DFT results

- hexagonal AuRhBa$_{2}$As$_{2}$ (#187): r²SCAN+rVV10 (remark: metallic, and in good metals electrons carry most of the heat) Pugh ratio (K/G) 2.25, longitudinal sound velocity 3.78 km s⁻¹, transverse wave speed c$_{T}$ 2.00 km s⁻¹, Debye sound velocity v$_{D}$ 2.23 km s⁻¹, T$_{D}$ 224 K, κ$_{L}$,min 0.49 W/mK
- HfZr4Fe5 (P4/mmm): r2SCAN (remark: metallic, and in good metals electrons carry most of the heat) Pugh ratio (K/G) 2.10, longitudinal sound velocity 4.96 km s⁻¹, transverse wave speed c$_{T}$ 2.68 km s⁻¹, Debye sound velocity v$_{D}$ 2.99 km s⁻¹, T$_{D}$ 353 K, κ$_{L}$,min 0.90 W/mK
- C$_{6}$H$_{8}$N$_{10}$S$_{2}$Zn (#2): r²SCAN+rVV10 Pugh ratio (K/G) 3.93, longitudinal sound velocity 3.23 km s⁻¹, transverse wave speed c$_{T}$ 1.41 km s⁻¹, Debye sound velocity v$_{D}$ 1.59 km s⁻¹, T$_{D}$ 210 K, κ$_{L}$,min 0.66 W/mK
- Y$_{2}$TiIr$_{3}$Si$_{4}$ (#115): r2SCAN (remark: metallic, and in good metals electrons carry most of the heat) Pugh ratio (K/G) 3.98, longitudinal sound velocity 5.02 km s⁻¹, transverse wave speed c$_{T}$ 2.18 km s⁻¹, Debye sound velocity v$_{D}$ 2.46 km s⁻¹, T$_{D}$ 284 K, κ$_{L}$,min 0.79 W/mK
- VOF2 (C2): r²SCAN+U Pugh ratio (K/G) 0.72, longitudinal sound velocity 5.03 km s⁻¹, transverse wave speed c$_{T}$ 3.51 km s⁻¹, Debye sound velocity v$_{D}$ 3.81 km s⁻¹, T$_{D}$ 490 K, κ$_{L}$,min 1.2 W/mK
- kesterite-type Cu$_{2}$ZnSnSe$_{4}$: r2SCAN Pugh ratio (K/G) 2.39, longitudinal sound velocity 4.21 km s⁻¹, transverse wave speed c$_{T}$ 2.18 km s⁻¹, Debye sound velocity v$_{D}$ 2.44 km s⁻¹, T$_{D}$ 255 K, κ$_{L}$,min 0.59 W/mK
- Y$_{4}$Mo$_{4}$O$_{11}$ (#55): r²SCAN+U Pugh ratio (K/G) 2.24, longitudinal sound velocity 5.99 km s⁻¹, transverse wave speed c$_{T}$ 3.17 km s⁻¹, Debye sound velocity v$_{D}$ 3.54 km s⁻¹, T$_{D}$ 446 K, κ$_{L}$,min 1.2 W/mK
- CaSn$_{2}$O$_{4}$ (#74): r2SCAN Pugh ratio (K/G) 4.03, longitudinal sound velocity 4.41 km s⁻¹, transverse wave speed c$_{T}$ 1.90 km s⁻¹, Debye sound velocity v$_{D}$ 2.15 km s⁻¹, T$_{D}$ 257 K, κ$_{L}$,min 0.74 W/mK
- La$_{6}$C$_{2}$NS$_{3}$ (#12): r2SCAN (remark: metallic, and in good metals electrons carry most of the heat) Pugh ratio (K/G) 1.84, longitudinal sound velocity 5.29 km s⁻¹, transverse wave speed c$_{T}$ 2.97 km s⁻¹, Debye sound velocity v$_{D}$ 3.31 km s⁻¹, T$_{D}$ 346 K, κ$_{L}$,min 0.77 W/mK
- Ba$_{2}$SeF$_{2}$ (#139): r²SCAN+rVV10 Pugh ratio (K/G) 2.19, longitudinal sound velocity 3.81 km s⁻¹, transverse wave speed c$_{T}$ 2.03 km s⁻¹, Debye sound velocity v$_{D}$ 2.26 km s⁻¹, T$_{D}$ 234 K, κ$_{L}$,min 0.53 W/mK
- LaYP$_{2}$ (#166): r²SCAN+rVV10 (remark: metallic, and in good metals electrons carry most of the heat) Pugh ratio (K/G) 1.53, longitudinal sound velocity 5.74 km s⁻¹, transverse wave speed c$_{T}$ 3.39 km s⁻¹, Debye sound velocity v$_{D}$ 3.76 km s⁻¹, T$_{D}$ 382 K, κ$_{L}$,min 0.81 W/mK
- kappa-Al$_{2}$O$_{3}$: r2SCAN Pugh ratio (K/G) 1.91, longitudinal sound velocity 10.0 km s⁻¹, transverse wave speed c$_{T}$ 5.57 km s⁻¹, Debye sound velocity v$_{D}$ 6.20 km s⁻¹, T$_{D}$ 888 K, κ$_{L}$,min 2.7 W/mK [measured: Al2O3 (R-3c): longitudinal speed of sound 10.845 km/s (polycrystal, Lucalox); Al2O3 (phase not stated): Debye temperature 923 K; Al2O3 (sapphire, R-3c): transverse speed of sound 6.42 km/s]
- FeNi$_{2}$ZnN (#123): r2SCAN (remark: metallic, and in good metals electrons carry most of the heat) Pugh ratio (K/G) 2.41, longitudinal sound velocity 6.20 km s⁻¹, transverse wave speed c$_{T}$ 3.21 km s⁻¹, Debye sound velocity v$_{D}$ 3.59 km s⁻¹, T$_{D}$ 486 K, κ$_{L}$,min 1.5 W/mK
- ordered CaIrIn$_{0.5}$Ga$_{1.5}$ (#8): r2SCAN (remark: metallic, and in good metals electrons carry most of the heat) Pugh ratio (K/G) 2.33, longitudinal sound velocity 3.59 km s⁻¹, transverse wave speed c$_{T}$ 1.88 km s⁻¹, Debye sound velocity v$_{D}$ 2.10 km s⁻¹, T$_{D}$ 230 K, κ$_{L}$,min 0.55 W/mK
- Sc4Ru5Al (P4/mmm): r2SCAN (remark: metallic, and in good metals electrons carry most of the heat) Pugh ratio (K/G) 2.43, longitudinal sound velocity 5.73 km s⁻¹, transverse wave speed c$_{T}$ 2.95 km s⁻¹, Debye sound velocity v$_{D}$ 3.31 km s⁻¹, T$_{D}$ 393 K, κ$_{L}$,min 1.0 W/mK
- Sr7CaIr2O12 (R32): r2SCAN Pugh ratio (K/G) 2.00, longitudinal sound velocity 5.35 km s⁻¹, transverse wave speed c$_{T}$ 2.93 km s⁻¹, Debye sound velocity v$_{D}$ 3.27 km s⁻¹, T$_{D}$ 399 K, κ$_{L}$,min 1.0 W/mK
- SiSe$_{2}$F$_{5}$ (#12): r²SCAN+rVV10 (remark: metallic, and in good metals electrons carry most of the heat) Pugh ratio (K/G) 2.10, longitudinal sound velocity 4.16 km s⁻¹, transverse wave speed c$_{T}$ 2.25 km s⁻¹, Debye sound velocity v$_{D}$ 2.51 km s⁻¹, T$_{D}$ 300 K, κ$_{L}$,min 0.78 W/mK
- Cu$_{2}$SnS$_{3}$ (#44): r2SCAN Pugh ratio (K/G) 2.52, longitudinal sound velocity 4.91 km s⁻¹, transverse wave speed c$_{T}$ 2.50 km s⁻¹, Debye sound velocity v$_{D}$ 2.80 km s⁻¹, T$_{D}$ 307 K, κ$_{L}$,min 0.75 W/mK [measured: Cu2SnS3 (phase not stated): longitudinal speed of sound 4.95 km/s (298 K, ultrasonic), Debye temperature 214 K]
- Sn(SCN)F (#62): r²SCAN+rVV10 Pugh ratio (K/G) 2.14, longitudinal sound velocity 2.94 km s⁻¹, transverse wave speed c$_{T}$ 1.58 km s⁻¹, Debye sound velocity v$_{D}$ 1.76 km s⁻¹, T$_{D}$ 195 K, κ$_{L}$,min 0.47 W/mK
- LaNiRhAsP (P4/nmm): r2SCAN (remark: metallic, and in good metals electrons carry most of the heat) Pugh ratio (K/G) 2.13, longitudinal sound velocity 5.22 km s⁻¹, transverse wave speed c$_{T}$ 2.80 km s⁻¹, Debye sound velocity v$_{D}$ 3.13 km s⁻¹, T$_{D}$ 364 K, κ$_{L}$,min 0.92 W/mK
- LiGa(BO$_{3}$)(OH)·H$_{2}$O (#9): r²SCAN+rVV10 Pugh ratio (K/G) 1.90, longitudinal sound velocity 5.24 km s⁻¹, transverse wave speed c$_{T}$ 2.91 km s⁻¹, Debye sound velocity v$_{D}$ 3.24 km s⁻¹, T$_{D}$ 440 K, κ$_{L}$,min 1.3 W/mK
- C9H14ClNO4 (P-1): r²SCAN+rVV10 Pugh ratio (K/G) 1.89, longitudinal sound velocity 3.66 km s⁻¹, transverse wave speed c$_{T}$ 2.04 km s⁻¹, Debye sound velocity v$_{D}$ 2.27 km s⁻¹, T$_{D}$ 328 K, κ$_{L}$,min 1.0 W/mK
- LaTi4S8 (R-3m): r2SCAN (remark: metallic, and in good metals electrons carry most of the heat) Pugh ratio (K/G) 1.57, longitudinal sound velocity 5.63 km s⁻¹, transverse wave speed c$_{T}$ 3.30 km s⁻¹, Debye sound velocity v$_{D}$ 3.66 km s⁻¹, T$_{D}$ 391 K, κ$_{L}$,min 0.87 W/mK
- lacunar spinel GaV$_{4}$Se$_{8}$ (#216): r2SCAN Pugh ratio (K/G) 1.61, longitudinal sound velocity 4.70 km s⁻¹, transverse wave speed c$_{T}$ 2.74 km s⁻¹, Debye sound velocity v$_{D}$ 3.04 km s⁻¹, T$_{D}$ 331 K, κ$_{L}$,min 0.76 W/mK
- Sc$_{3}$Ru$_{3}$AsP$_{2}$ (#189): r2SCAN (remark: metallic, and in good metals electrons carry most of the heat) Pugh ratio (K/G) 1.81, longitudinal sound velocity 6.76 km s⁻¹, transverse wave speed c$_{T}$ 3.81 km s⁻¹, Debye sound velocity v$_{D}$ 4.24 km s⁻¹, T$_{D}$ 507 K, κ$_{L}$,min 1.3 W/mK
- Fe$_{2}$Ni$_{8}$Pd (#12): r2SCAN (remark: metallic, and in good metals electrons carry most of the heat) Pugh ratio (K/G) 2.31, longitudinal sound velocity 5.91 km s⁻¹, transverse wave speed c$_{T}$ 3.10 km s⁻¹, Debye sound velocity v$_{D}$ 3.46 km s⁻¹, T$_{D}$ 461 K, κ$_{L}$,min 1.3 W/mK
- LiCe$_{2}$HO$_{3}$ (#71): r2SCAN Pugh ratio (K/G) 1.73, longitudinal sound velocity 5.88 km s⁻¹, transverse wave speed c$_{T}$ 3.36 km s⁻¹, Debye sound velocity v$_{D}$ 3.73 km s⁻¹, T$_{D}$ 486 K, κ$_{L}$,min 1.3 W/mK
- Cu2Al6O5(BO3)4 (Cm): r2SCAN Pugh ratio (K/G) 1.69, longitudinal sound velocity 8.71 km s⁻¹, transverse wave speed c$_{T}$ 5.01 km s⁻¹, Debye sound velocity v$_{D}$ 5.56 km s⁻¹, T$_{D}$ 746 K, κ$_{L}$,min 2.1 W/mK
- Cu3Mo2O8(OH)2 (P-1): r2SCAN Pugh ratio (K/G) 1.52, longitudinal sound velocity 4.13 km s⁻¹, transverse wave speed c$_{T}$ 2.45 km s⁻¹, Debye sound velocity v$_{D}$ 2.71 km s⁻¹, T$_{D}$ 351 K, κ$_{L}$,min 0.95 W/mK